DFT results

## RbKCdSn (Pmmn)
r2SCAN results
conventional cell volume (16 atoms): 640.0 Å³

## Fe5 Ni3 Pd1 Pt1 (P4mm, #99)
N12 results
unit cell volume (Z = 1): 118.9 Å³

## Al1 In1 O3 (Cm, #8)
MACE-MPA-0 (machine-learned potential) results
volume of the conventional unit cell: 234.3 Å³
number of atoms in the cell: 20

## CdGa₂S₄ (cadmium thiogallate) (C2, #5)
SevenNet-0 (machine-learned potential) results
unit-cell volume (Z = 2): 330.9 Å³
volume per atom: 23.64 Å³